First-principles data

DyBi2O4I [P4/mmm, no. 123], Eu atom occupying a Bi lattice site by r²SCAN with HSE06 band edges (remark: further charges may be stable) => zero-phonon line (ZPL) for hole capture at q = -1 1.62 eV, lattice relaxation energy for hole capture by the -1 charge state 0.36 eV, mean energy of the phonons coupled to hole capture by a centre of charge -1 48 meV, lower limit of the Huang-Rhys parameter for hole capture at q = -1 7.4, ΔE_b (classical, nonradiative hole capture, q = -1) 1.12 eV, peak emission energy E_em for hole capture at charge -1 (if radiative) 1.26 eV
NbVIr2 [P4/mmm, no. 123] by r²SCAN => shear modulus 134 GPa, Young's modulus E 346 GPa, Poisson ratio (ν) 0.29, mass density 14.8 g/cm3, hydrostatic bulk modulus 281 GPa, universal anisotropy factor A_U 0.48
hollandite-type KIr4O8 [I4/m, no. 87], Mössbauer hyperfine parameters of 193Ir by r²SCAN => Ir IS vs. Ir metal -1.16 mm/s
C9H18Cl4N3O2P3 [P-1, no. 2] by r²SCAN+rVV10 => effective mass of holes at 3° to the a-axis 10 m_0, effective mass of holes at 12° to the ac-plane normal 33 m_0
wurtzite aluminum nitride, v(N)-mediated C(N) diffusion, net charge 0 by r²SCAN (remark: this method missed its lab check) => diffusion barrier in the (0 0 1) plane 4.95 eV
RhGa4Al [I4/mcm, no. 140] by r²SCAN => volume per atom 16 Å³ per atom
MgB [R-3m, no. 166] by PET-OMAD-S (machine-learned potential) (remark: without LO-TO splitting) => highest Γ-point phonon frequency 779 cm^-1
Fm-3m Ag(111) on P-6m2 WN(0001) by r²SCAN+rVV10 => interfacial work of separation 3.70 J/m^2, shortest nearest-neighbor distance across the interface 2.91 angstrom, work function difference (Ag minus WN) -0.769 eV
Sr2Cu [Fm-3m, no. 225] by GGA-PBEsol => lowest Γ-point phonon frequency excluding acoustic modes (imaginary reported as negative) 106.0 cm^-1
TlAsTe2 [R3m, no. 160] by HSE06 => calculated bandgap 0.5 eV; vs lab value: TlAsTe2 (amorphous): optical gap 0.62 eV (300 K)
MgGaAs [C2, no. 5], (100) surface, 14.8 Å thick layer by LDA (remark: doubtful: it includes the strain energy of another functional's geometry) => surface energy γ 0.7 J/m^2
Ag2SnSe2S [Cmc21] by r²SCAN+rVV10 and r²SCAN => C44 9.6 GPa, C55 10.9 GPa, C66 10.1 GPa
ordered Cs0.5Li0.5FeCl3 [P1, no. 1] by r²SCAN+U+rVV10 => energy above hull (E_hull) 92 meV per atom, mass density 2.75 g/cm3
Y2Mg3Al2 [Cmmm, no. 65] by r²SCAN => volume per atom 24 Å³ per atom
Ba2Te3O10 [C2/m, no. 12] by r²SCAN => electron band mass 1.00 m_0
VPd14Zn [P4/mmm, no. 123] by r²SCAN => plasma energy 4.01 eV, root-mean-square Fermi velocity 2.95 ×10⁵ m/s, product of resistivity and mean free path 11.2 ×10⁻¹⁶ Ω m², minimum plasma frequency 3.57 eV, ħω_p (max) 4.21 eV, ρλ product along the best axis 10.2 ×10⁻¹⁶ Ω m²
Sb3O2S2 [C2/m, no. 12] by r²SCAN+rVV10 => maximum ρλ over the transport axes 64.0 ×10⁻¹⁶ Ω m²
Na4HgI4 [I4/m, no. 87] by r²SCAN+SOC => r²SCAN energy gap with spin-orbit interaction 3.73 eV
YSc2S3 [P-3m1, no. 164], (10-10) surface, 9.6 Å thick layer by HSE06 => E_vac − E_F 3.7 eV
SrAg2SiSe4 [I222, no. 23], holes in the valence band by r²SCAN+SOC (remark: The undoped crystal's own electrons and holes change the coefficient by 10 μV/K or more up to 10¹⁸ per cm³ at 900 K, and the second set's often at heavier doping and lower temperature too. Those values hang on the gap, and on giving electrons and holes the same relaxation time. r2SCAN usually makes a gap too narrow. HSE06 gives these bands a gap of 0.97 eV) => absolute Seebeck coefficient S(T = 300 K) at doping level N = 1e+18 cm⁻³ 366 μV K⁻¹, absolute Seebeck coefficient S(T = 300 K) at doping level N = 1e+19 cm⁻³ 180 μV K⁻¹, absolute Seebeck coefficient S(T = 300 K) at doping level N = 1e+20 cm⁻³ 53 μV K⁻¹
Cs2CuFe3F12 [P-1, no. 2] by r²SCAN+U => average net Bader charge per Cs atom 0.95 e, average net Bader charge per Cu atom 1.44 e, average net Bader charge per Fe atom 1.97 e, average net Bader charge per F atom -0.77 e
AgPN2 [I-42d] by HSE06 => volume per atom 11 Å³ per atom
Ba2Co5Ge4 [C2/m] by r²SCAN (remark: metallic, and in good metals electrons carry most of the heat) => Pugh ratio (K/G) 1.71, v_l 4.14 km s⁻¹, transverse sound velocity 2.37 km s⁻¹, Debye-averaged speed of sound 2.64 km s⁻¹, θ_Debye 292 K, minimum phonon thermal conductivity 0.68 W/mK
NaFeF3 (sodium iron trifluoride) [Pnma, no. 62], (100) surface, 8.5 Å thick layer by WC => density of states N(E) averaged over approximately E_F ± 0.2 eV 0.615 states/eV per atom, spin polarization ratio near the Fermi energy -100 %, largest local spin magnetic moment μ_spin 3.663 μB
Cs3Rb3MgCl8 [R-3m, no. 166] by HSE06 => calculated minimum direct energy gap 5.71 eV, calculated band gap with SOC 5.64 eV
AgSc5Te8 [F-43m, no. 216] by r²SCAN+rVV10 => electron band mass 0.68 m_0
Fd-3m LaMg2(111) on P21/m V2O5(001) by r²SCAN+rVV10 (remark: this method failed a lab check: work of separation) => interfacial work of separation 4.90 J/m^2
Y2Ni4CuAs3 [P-4m2, no. 115] by r²SCAN => N(E_F) 0.49 per eV per atom
Ni(111) on top of InTaO4(010) by r²SCAN+rVV10 (remark: this method failed a lab check: a work of adhesion's change between two substrates) => interfacial work of separation 1.72 J/m^2, interfacial work of adhesion (bounded above by 2γ of the metal) 1.72 J/m^2, wetting angle 108 °
Cmcm KCuO2(010) on Fm-3m NaBr(100) by r²SCAN+rVV10 with HSE06 band edges => valence band lineup (KCuO2 measured from NaBr) 2.24 eV, conduction band lineup (KCuO2 measured from NaBr) -0.155 eV
CsRb2BiCl6 [P21/c] by r²SCAN+rVV10 => principal EFG component V_zz at the Cs site 5.99 ×10²¹ V/m², electric field gradient asymmetry η at the cesium nucleus 0.96, magnitude of e²qQ/h at the Cs site 0.497 MHz, highest nuclear quadrupole resonance frequency of cesium 0.096 MHz, principal EFG component V_zz at the Rb site 3.16 ×10²¹ V/m², electric field gradient asymmetry η at the rubidium nucleus 0.43
C10H12CdCl2CuN4O7 [P-1, no. 2] by r²SCAN+rVV10 => energy above hull (E_hull) 187 meV per atom, cohesive energy 4.67 eV/atom, mass density 2.27 g/cm3